HSE06 gives O₅Sr₃Zn₂ (Immm, #71) an enthalpy of formation of -2.14 eV per atom.
r²SCAN predicts that MgPtTi (P3̄m1, #164) has an absorption cross section per particle volume (C_abs/V) for a small sphere immersed in water, 400 to 700 nm of 20 μm²/μm³ and an absorption cross section per particle volume (C_abs/V) for a small sphere immersed in water, 700 to 1350 nm of 5.1 μm²/μm³.